First-principles data

According to PET-MAD corrected by r²SCAN, by thermodynamic integration, CaN3Ti2 in Immm has a ΔH_fus (DFT-corrected potential) of 180.0 kJ/mol, a solid-to-liquid volume change predicted by a DFT-corrected ML potential of 16.6 % and a Tm of 2539 K.